Na3PaZr2Se6 (P-1) by DFT (r2SCAN) → energy above the hull (EAH) 44 meV per atom, cohesion energy 4.55 eV atom⁻¹, Fermi-level density of states 0.24 per eV per atom, unrenormalised electronic heat capacity coefficient 6.7 mJ/(mol K²), D_calc 5.56 g/cc, formation enthalpy with spin-orbit coupling -1.536 eV atom⁻¹
NaCuMnSe2S (Cmcm) by DFT (r2SCAN) → energy above the hull (EAH) 50 meV per atom, cohesion energy 3.44 eV atom⁻¹, Fermi-level density of states 0.31 per eV per atom, unrenormalised electronic heat capacity coefficient 4.38 mJ/(mol K²), D_calc 4.73 g/cc
NiPd3Pt4 (C2/m) by DFT (r2SCAN) → energy above the hull (EAH) 28 meV per atom, cohesion energy 5.01 eV atom⁻¹, Fermi-level density of states 1.26 per eV per atom, unrenormalised electronic heat capacity coefficient 23.84 mJ/(mol K²), D_calc 16.37 g/cc, formation enthalpy with spin-orbit coupling -0.050 eV atom⁻¹
D019 MoRh3 by DFT (r2SCAN) → energy above the hull (EAH) 0.0 meV per atom, cohesion energy 5.75 eV atom⁻¹, Fermi-level density of states 0.84 per eV per atom, unrenormalised electronic heat capacity coefficient 7.88 mJ/(mol K²), D_calc 12 g/cc
Y3ScC2 (C2/m) by r2SCAN+rVV10 → energy above the hull (EAH) 23 meV per atom, cohesion energy 5.89 eV atom⁻¹, Fermi-level density of states 0.41 per eV per atom, unrenormalised electronic heat capacity coefficient 5.76 mJ/(mol K²), D_calc 4.29 g/cc
NbFe2B4 (Immm) by DFT (r2SCAN) → energy above the hull (EAH) 33 meV per atom, cohesion energy 6.24 eV atom⁻¹, Fermi-level density of states 0.32 per eV per atom, unrenormalised electronic heat capacity coefficient 5.32 mJ/(mol K²), D_calc 6.77 g/cc
Fe6CoRh (Cmmm) by DFT (r2SCAN) → energy above the hull (EAH) 14 meV per atom, cohesion energy 4.90 eV atom⁻¹, Fermi-level density of states 0.31 per eV per atom, unrenormalised electronic heat capacity coefficient 5.84 mJ/(mol K²), D_calc 8.55 g/cc
ScPt2Zn2 (P21/m) by DFT (r2SCAN) → energy above the hull (EAH) 50 meV per atom, cohesion energy 4.50 eV atom⁻¹, Fermi-level density of states 0.38 per eV per atom, unrenormalised electronic heat capacity coefficient 4.45 mJ/(mol K²), D_calc 12.13 g/cc, formation enthalpy with spin-orbit coupling -0.805 eV atom⁻¹
Zr2Au3 (I4/mmm) by DFT (r2SCAN) → energy above the hull (EAH) 64 meV per atom, cohesion energy 4.92 eV atom⁻¹, Fermi-level density of states 0.62 per eV per atom, unrenormalised electronic heat capacity coefficient 7.25 mJ/(mol K²), D_calc 13.3 g/cc, formation enthalpy with spin-orbit coupling -0.619 eV atom⁻¹
ordered YSe0.25S0.75 (Pm-3m) by DFT (r2SCAN) → energy above the hull (EAH) 31 meV per atom, cohesion energy 5.66 eV atom⁻¹, Fermi-level density of states 0.46 per eV per atom, unrenormalised electronic heat capacity coefficient 2.14 mJ/(mol K²), D_calc 5.05 g/cc
Cu3Au2Ga (Cmmm) by DFT (r2SCAN) → energy above the hull (EAH) 35 meV per atom, cohesion energy 3.63 eV atom⁻¹, Fermi-level density of states 0.29 per eV per atom, unrenormalised electronic heat capacity coefficient 4.08 mJ/(mol K²), D_calc 12.85 g/cc, formation enthalpy with spin-orbit coupling -0.074 eV atom⁻¹
AcRh2Sn (R-3m) by DFT (r2SCAN) → energy above the hull (EAH) 0.0 meV per atom, cohesion energy 5.15 eV atom⁻¹, Fermi-level density of states 0.46 per eV per atom, unrenormalised electronic heat capacity coefficient 4.36 mJ/(mol K²), D_calc 9.98 g/cc, formation enthalpy with spin-orbit coupling -0.740 eV atom⁻¹
Au3Al2 (Pnma) by DFT (r2SCAN) → energy above the hull (EAH) 7 meV per atom, cohesion energy 3.85 eV atom⁻¹, Fermi-level density of states 0.21 per eV per atom, unrenormalised electronic heat capacity coefficient 2.45 mJ/(mol K²), D_calc 12.11 g/cc, formation enthalpy with spin-orbit coupling -0.385 eV atom⁻¹
Ca5MgAg6 (Immm) by DFT (r2SCAN) → energy above the hull (EAH) 40 meV per atom, cohesion energy 2.70 eV atom⁻¹, Fermi-level density of states 0.59 per eV per atom, unrenormalised electronic heat capacity coefficient 16.8 mJ/(mol K²), D_calc 5.05 g/cc
MnRu2Rh9 (P-1) by DFT (r2SCAN) → energy above the hull (EAH) 45 meV per atom, cohesion energy 5.44 eV atom⁻¹, Fermi-level density of states 1.11 per eV per atom, unrenormalised electronic heat capacity coefficient 31.4 mJ/(mol K²), D_calc 11.97 g/cc
CaAu4In5 (C2/m) by DFT (r2SCAN) → energy above the hull (EAH) 80 meV per atom, cohesion energy 3.16 eV atom⁻¹, Fermi-level density of states 0.36 per eV per atom, unrenormalised electronic heat capacity coefficient 8.5 mJ/(mol K²), D_calc 9.97 g/cc, formation enthalpy with spin-orbit coupling -0.384 eV atom⁻¹
Sr2Pd2Al3 (C2/m) by DFT (r2SCAN) → energy above the hull (EAH) 8 meV per atom, cohesion energy 3.89 eV atom⁻¹, Fermi-level density of states 0.43 per eV per atom, unrenormalised electronic heat capacity coefficient 7.07 mJ/(mol K²), D_calc 4.93 g/cc
Rb2PdBr5 (P4/mmm) by r2SCAN+rVV10 → energy above the hull (EAH) 7 meV per atom, cohesion energy 2.91 eV atom⁻¹, Fermi-level density of states 0.07 per eV per atom, unrenormalised electronic heat capacity coefficient 1.28 mJ/(mol K²), D_calc 4.13 g/cc
Sc2CuZn (P4/mmm) by DFT (r2SCAN) → energy above the hull (EAH) 3 meV per atom, cohesion energy 3.69 eV atom⁻¹, Fermi-level density of states 0.65 per eV per atom, unrenormalised electronic heat capacity coefficient 6.16 mJ/(mol K²), D_calc 5.13 g/cc
Ta2Nb3B6 (Cmmm) by DFT (r2SCAN) → energy above the hull (EAH) 5 meV per atom, cohesion energy 7.43 eV atom⁻¹, Fermi-level density of states 0.26 per eV per atom, unrenormalised electronic heat capacity coefficient 6.6 mJ/(mol K²), D_calc 9.92 g/cc, formation enthalpy with spin-orbit coupling -0.849 eV atom⁻¹
Sr3Ni2Zn2As4 (P-3m1) by DFT (r2SCAN) → energy above the hull (EAH) 57 meV per atom, cohesion energy 3.49 eV atom⁻¹, Fermi-level density of states 0.43 per eV per atom, unrenormalised electronic heat capacity coefficient 11.1 mJ/(mol K²), D_calc 5.60 g/cc
CrNi15Al4 (P4/mmm) by DFT (r2SCAN) → energy above the hull (EAH) 2 meV per atom, cohesion energy 4.72 eV atom⁻¹, Fermi-level density of states 0.63 per eV per atom, unrenormalised electronic heat capacity coefficient 29.4 mJ/(mol K²), D_calc 7.90 g/cc
Sc6ZnSb2 (P-62m) by DFT (r2SCAN) → energy above the hull (EAH) 22 meV per atom, cohesion energy 4.09 eV atom⁻¹, Fermi-level density of states 0.53 per eV per atom, unrenormalised electronic heat capacity coefficient 11.16 mJ/(mol K²), D_calc 4.67 g/cc, formation enthalpy with spin-orbit coupling -0.676 eV atom⁻¹
Ir4Ge5 (P21/m) by DFT (r2SCAN) → energy above the hull (EAH) 53 meV per atom, cohesion energy 5.62 eV atom⁻¹, Fermi-level density of states 0.16 per eV per atom, unrenormalised electronic heat capacity coefficient 3.42 mJ/(mol K²), D_calc 13.14 g/cc, formation enthalpy with spin-orbit coupling -0.279 eV atom⁻¹